Computed values

Ge(110) contacted by ScAs by r²SCAN => interface energy 0.83 J/m²
Nb2Ru3Zn [Cmmm] by r²SCAN => resistivity times mean free path along worst axis 39.5 ×10⁻¹⁶ Ω m²
tetragonal Ni₂Pd₂GeSi [P4mm, tetragonal] by optPBE-vdW => volume 13.6 Å³ per atom
tetragonal BaC₄O₄ (310) [I4/mcm, tetragonal], terminated by O (out of CO₂) over a half layer of Ba, CO (out of CO₂) and C, from the bulk band edges by r²SCAN => surface ionization energy 5.15 eV
monoclinic IrFeRbO₆ [C2, monoclinic] by HSE => sizes of the largest moments within atomic spheres (Fe) 3.22 μB, sizes of the largest moments within atomic spheres (Ir) 0.67 μB, sizes of the largest moments within atomic spheres (O) 0.11 μB
Tl3MnSc3S8 [R-3m] by r²SCAN => field gradient Vzz (Tl) -12.6 ×10²¹ V/m², field gradient's asymmetry (Tl) 0.34, field gradient Vzz (Mn) -0.67 ×10²¹ V/m², field gradient's asymmetry (Mn) 0.01, quadrupole coupling size (Mn) 5.37 MHz, highest NQR line (Mn) 1.61 MHz
MgCd3O4 [Pmmm], Al on Mg's site, in the growth that favours it most by r²SCAN with HSE06 band edges (remark: further charges may be stable) => formation energy with Fermi level at valence band top (charge +1) -1.28 eV, formation energy with Fermi level at valence band top (charge 0) 0.01 eV
cubic Cr₂CuS₄ [Fd-3m, cubic], double counting: fixed, kelvin: 600 by PBEsol+DMFT at 600 K with a fixed double counting => magnetic ions' share of the states at the poorer edge of the gap by DMFT, taken as 0 if there is no gap or a wide band sets it 0.00 %